DFT results

Cs2As3 (space group Fmmm)
functional: HSEsol
unit cell volume: 1554 Å³
number of atoms in the cell: 40
volume per atom: 38.84 Å³

rhombohedral Mg<sub>2</sub>SnGeO<sub>6</sub> (space group R3)
functional: DFT (PBEsol)
unit cell volume (hexagonal axes): 311.2 Å³
number of formula units Z: 3

LiNi2Si (space group Fm-3m)
functional: r2SCAN meta-GGA
unit cell volume: 165.1 Å³
number of formula units Z: 4

Na3ScBr6 (space group P-31c)
functional: CHGNet 0.3.0 (machine-learned potential)
unit cell volume: 636.3 Å³
number of atoms in the cell: 20

tetragonal ZrCd<sub>2</sub>Tl (space group P4/mmm)
functional: r2SCAN meta-GGA
unit cell volume (Z = 1): 86.80 Å³

monoclinic LiAs (space group P2<sub>1</sub>/c)
functional: WC
unit cell volume (16 atoms): 285.5 Å³

orthorhombic InGa<sub>2</sub>Sb<sub>3</sub> (space group Imm2)
functional: PET-OMat-S (machine-learned potential)
unit cell volume: 384.7 Å³
number of atoms in the cell: 12
volume per atom: 32.06 Å³

hexagonal Re<sub>3</sub>Co (space group P6<sub>3</sub>/mmc)
functional: r2SCAN meta-GGA
unit cell volume: 108.3 Å³
number of formula units Z: 2

L21 ScCu<sub>2</sub>In
functional: DFT (PBEsol)
unit cell volume: 252.6 Å³
number of atoms in the cell: 16

Rb2WOCl5 (space group I4mm)
functional: r2SCAN meta-GGA
unit cell volume: 487.2 Å³
number of atoms in the cell: 18
volume per atom: 27.06 Å³

rhombohedral BaSrBiAt (space group R3m)
functional: HSE06 hybrid DFT
unit cell volume (hexagonal axes, Z = 3): 549.9 Å³
volume per atom: 45.83 Å³

monoclinic NaSb (space group P2<sub>1</sub>/c)
functional: AM05
unit cell volume (Z = 8): 474.9 Å³

rhombohedral GeSi<sub>7</sub> (space group R-3m)
functional: DFT (PBEsol)
unit cell volume (hexagonal axes): 520.9 Å³
number of formula units Z: 3

Sr3CaS4 (space group P4/mmm)
functional: DFT-LDA
unit cell volume: 199.0 Å³
number of formula units Z: 1
volume per atom: 24.87 Å³

cubic Sc<sub>3</sub>VO<sub>6</sub> (space group Ia-3)
functional: r2SCAN+U
unit cell volume (80 atoms): 922.4 Å³
volume per atom: 11.53 Å³

tetragonal NbAs (space group I4<sub>1</sub>md)
functional: DFT (PBE)
unit cell volume (8 atoms): 141.9 Å³

orthorhombic Mg<sub>2</sub>PdGa<sub>3</sub> (space group Pmm2)
functional: r2SCAN meta-GGA
unit cell volume (Z = 1): 104.5 Å³
volume per atom: 17.42 Å³

rhombohedral SnGe (space group R-3m)
functional: GFN1-xTB (tight binding)
unit cell volume (hexagonal axes, 12 atoms): 343.7 Å³

rhombohedral BaCuInSn (space group R3m)
functional: AM05
unit cell volume (hexagonal axes): 335.8 Å³
number of atoms in the cell: 12
volume per atom: 27.98 Å³

tetragonal Zr<sub>2</sub>Pd<sub>2</sub>In (space group P4/mbm)
functional: r2SCAN meta-GGA
unit cell volume: 193.2 Å³
number of atoms in the cell: 10
volume per atom: 19.32 Å³

tetragonal VMo<sub>2</sub>SiN<sub>2</sub> (space group P4mm)
functional: BEEF-vdW
unit cell volume: 68.89 Å³
number of atoms in the cell: 6

trigonal BiMnV<sub>2</sub>Te<sub>2</sub> (space group P-3m1)
functional: r2SCAN+rVV10
unit cell volume: 276.4 Å³
number of formula units Z: 2

CuSe (space group P4/nmm)
functional: r2SCAN+rVV10
unit cell volume: 75.44 Å³
number of formula units Z: 2

monoclinic ZrO<sub>2</sub>
functional: DFT (PBEsol)
remark: doubtful: two programs disagree under PBEsol
unit cell volume: 139.5 Å³
number of formula units Z: 4

WMo2STe4Se (space group Cm)
functional: BEEF-vdW
unit cell volume: 462.8 Å³
number of atoms in the cell: 18

Al4PAs2Sb (space group Pmm2)
functional: PET-MAD-S 1.6+D3(BJ) (machine-learned potential)
unit cell volume: 187.4 Å³
number of formula units Z: 1

SnO2 (space group Ama2)
functional: PET-OMAD-S (machine-learned potential)
unit cell volume (24 atoms): 532.2 Å³

MgZn3Cl8 (space group C2)
functional: DFT (PBEsol)
remark: doubtful
unit cell volume (24 atoms): 645.4 Å³

tetragonal BaCu<sub>2</sub>Sb<sub>2</sub> (space group I4/mmm)
functional: r2SCAN+rVV10
unit cell volume (30 atoms): 700.2 Å³

Cr3Co (space group Pm-3n)
functional: r2SCAN meta-GGA
remark: doubtful
unit cell volume (8 atoms): 89.49 Å³

triclinic BaCu<sub>2</sub>GeS<sub>3</sub>Se (space group P1)
functional: PET-MAD-S 1.6 (machine-learned potential)
unit cell volume (Z = 1): 184.1 Å³

tetragonal SrPtSiN (space group P4/nmm)
functional: r2SCAN meta-GGA
unit cell volume (Z = 2): 136.5 Å³